Calculations on the scandium titanium oxide ScTi₂O₅ (C2/c) (wavelength: 633, thickness: 10) with DFT-PBEsol yield an a* value of -2, a b* (yellowness/blueness) of -6, a chroma C* of 6, a fraction of incident solar radiation absorbed by a flat surface of 76 %, a luminous transmittance in daylight (10 nm film) of 87 % and a width of the hyperbolic energy window of 0.00 eV.